Simulation summary

Crystal  Symmetry  Method  Result
monoclinic Br$_{4}$GaInTl$_{2}$  P2/m  r2SCAN+rVV10  closest Ga–Br contact distance 3.16 Å; closest In–Br contact distance 3.24 Å; closest Tl–Br contact distance 3.26 Å
tetragonal AlB$_{2}$Mo$_{2}$  P4/mbm  r2SCAN  G-modulus 166 GPa; E 415 GPa; Poisson coefficient 0.25; calculated density 7.38 g/cc; modulus of hydrostatic compression 277 GPa; universal elastic anisotropy (A$_{U}$) 0.19